DFT results

crystal & symmetry & method & result \\
\hline
MgRuGa & Cmcm & HSEsol & unit cell volume (12 atoms) 183.2 Å³; volume per atom 15.26 Å³ \\
TaVO₄ & No. 26 & r2SCAN-L & unit-cell volume 146.8 Å³; number of atoms in the cell 12 \\
Na₃AuP₂ & No. 2 & GGA-PBE & unit-cell volume 155.0 Å³; number of atoms in the cell 6 \\
ZrGe2SiO8 & Pm & MACE-MPA-0+D3(BJ) (machine-learned potential) & unit-cell volume 119.4 Å³; number of formula units Z 1 \\